crystal & symmetry & functional & result \\
\hline
Sr$_2$VN$_3$ & No. 63 & r2SCAN & cell volume V 404.6 Å³; number of formula units Z 4 \\
aluminium (Al) & No. 229 & MEAM (force field) & cell volume V 33.60 Å³; number of atoms in the cell 2 \\
SnSi$_3$O$_8$ & No. 12 & r2SCAN & cell volume V 210.7 Å³; number of formula units Z 2 \\
RbCa$_2$TaO$_5$ & No. 71 & optB88-vdW & cell volume V (18 atoms) 265.7 Å³ \\
MnPtO$_4$ & No. 2 & rVV10 & cell volume V 68.50 Å³; number of formula units Z 1; volume per atom 11.42 Å³ \\
rubidium dibromoiodate (RbIBr$_2$) & No. 194 & SCAN & cell volume V 431.3 Å³; number of atoms in the cell 8; volume per atom 53.92 Å³ \\
La3Zn4Si2 & P-62m & r²SCAN+SOC & cell volume V (Z = 1) 198.9 Å³; volume per atom 22.10 Å³ \\
AuGeBi & No. 156 & PBEsol & cell volume V 69.05 Å³; number of atoms in the cell 3 \\
hexagonal WC & P-6m2 & PBE & cell volume V (Z = 1) 21.06 Å³ \\
W$_2$Co$_3$PtNi$_2$ & No. 25 & PBEsol & cell volume V (8 atoms) 96.10 Å³ \\
GeSi$_2$O$_6$ & No. 21 & MACE-MPA-0 (machine-learned potential) & cell volume V (Z = 2) 267.0 Å³ \\
Ga$_4$C$_3$ & No. 166 & r²SCAN0 & cell volume V (hexagonal axes) 254.6 Å³; number of formula units Z 3 \\
YPt$_2$In & No. 225 & r2SCAN & cell volume V (16 atoms) 309.7 Å³ \\
yttrium palladium borocarbide (YPd$_2$B$_2$C) & No. 139 & PBE & cell volume V (Z = 2) 153.7 Å³ \\
C6H4N10S2Zn & C2/c & r²SCAN+rVV10 & cell volume V 1151 Å³; number of formula units Z 4 \\
W$_2$RhNi & No. 25 & PBEsol & cell volume V (Z = 1) 55.01 Å³ \\